r2SCAN+U+rVV10 run on MoOF₃ (space group #44) finished: total spin moment per formula unit = 0.00 μB
r2SCAN+rVV10 run on KBrF₄ (space group #140) finished: total spin moment per formula unit = 0.00 μB
PBE run on SrHfO₃ (space group #63) finished: magnetic moment per formula unit = 0.00 μB
r2SCAN run on CaScPd₆Ge (space group #11) finished: net moment = 0.00 μB/formula unit
r2SCAN run on Sc₂CBr (space group #194) finished: net magnetisation per formula unit = 0.00 μ_B
r2SCAN run on Zr₆CN₅ (space group #12) finished: magnetic moment = 0.00 μB per formula unit
r2SCAN run on Mg₂HfO₄ (space group #12) finished: total spin moment per formula unit = 0.00 μB
r2SCAN run on LaOsPO (space group #129) finished: total magnetic moment = 0.00 μB per formula unit
r2SCAN+rVV10 run on TlV3O9 (space group Cc) finished: magnetic moment per formula unit = 0.00 μB
r2SCAN run on TaNbCrFe (space group #216) finished: magnetic moment = 0.00 μB per formula unit
r2SCAN run on ScZr2N3 (space group Pnnm) finished: net moment = 0.00 μB/formula unit
r2SCAN+U+rVV10 run on K₂MgVBr₆ (space group #14) finished: magnetic moment per formula unit = 3.0 μB
r2SCAN run on PtAu₂MoO₆ (space group #11) finished: M_tot = 0.00 μB per formula unit
r2SCAN+U run on Mo7O(P2O7)6 (space group Pm) (remark: the magnetic order is undecided) finished: net magnetisation per formula unit = 0.00 μ_B
r2SCAN run on Ti₂Nb₃Al (space group #164) (remark: the magnetic order is undecided) finished: net magnetic moment = 0.00 μB/formula unit
r2SCAN run on YBeB (space group P63/mmc) finished: magnetic moment per formula unit = 0.27 μB
PBEsol run on CoAg (space group #187) (remark: another spin order may be lower) finished: magnetic moment = 1.69 μB per formula unit
r2SCAN run on Rb5ZnGeBr3 (space group P4/nmm) finished: magnetic moment = 0.00 μB/formula unit
HSE06+D3 run on LuGaS₂ (space group #166) finished: magnetic moment = 0.00 μB/formula unit
PBE run on CaRh₃CdSn (space group #156) finished: magnetic moment = 0.00 μB per formula unit
r2SCAN+rVV10 run on Pt₃In₂ (space group #194) finished: M_tot = 0.00 μB per formula unit
optB86b-vdW run on ScInS₂ (space group #166) finished: magnetic moment per formula unit = 0.00 μB
r2SCAN run on MnFeN₂ (space group #115) finished: net moment per formula unit = 0.99 μB
PBE run on Ti3Mo (space group Fm-3m) finished: magnetic moment = 2.1 μB/formula unit